Computed values

Task: estimate the r2SCAN+U+rVV10 result for CsNaMnI4 (I222).
Answer: unit cell volume (14 atoms) 624.4 Å³

Q: What does PET-MAD-S 1.6 (machine-learned potential) give for HfTaMoC₃ (C2)?
A: The cell volume is 134.0 Å³ and the number of atoms in the cell is 12.

Q: What does r²SCAN give for KICl₄ (P4/mcc)?
A: The unit cell volume (Z = 2) is 406.0 Å³.

Task: estimate the GGA-PBE result for LiAgTa2O6 (R3).
Answer: unit cell volume (hexagonal axes) 356.2 Å³ and number of atoms in the cell 30

Task: estimate the GGA-PBEsol result for BaSr₂Fe₂Si₄O₁₄ (C2).
Answer: cell volume 581.1 Å³ and number of formula units Z 2

Task: estimate the EAM (force field) result for L11 PtAg (R3̄m).
Answer: volume of the unit cell (hexagonal axes) 91.87 Å³ and number of formula units Z 3

Task: estimate the r²SCAN result for Sc₂Te₃ (R3̄m).
Answer: cell volume V (hexagonal axes, Z = 3) 466.6 Å³

Q: What does LDA give for ordered MoS₀.₅Se₁.₅ (P6̄m2)?
A: The volume of the conventional unit cell (12 atoms) is 227.4 Å³.

Task: estimate the GGA-PBEsol result for Ba2Bi2O5 (P21/c).
Answer: unit cell volume 330.6 Å³ and number of formula units Z 2

Task: estimate the r2SCAN+rVV10 result for TaSb₃S₈ (R3̄m).
Answer: volume of the conventional unit cell (hexagonal axes, Z = 3) 850.3 Å³ and volume per atom 23.62 Å³

Task: estimate the GGA-PBEsol result for ScAlN₂ (R3̄m).
Answer: unit cell volume (hexagonal axes) 117.1 Å³ and number of formula units Z 3

Task: estimate the HSE result for NaBa17Cr12S36 (C2).
Answer: volume of the conventional unit cell (132 atoms) 3107 Å³